DFT-PBEsol predicts that V2WN3 (#190) has a unit cell volume of 107.5 Å³ and a number of atoms in the cell of 12.
DFT-r2SCAN gives NiAs-type CuSn (P63/mmc) a unit cell volume (Z = 2) of 74.32 Å³ and a volume per atom of 18.58 Å³.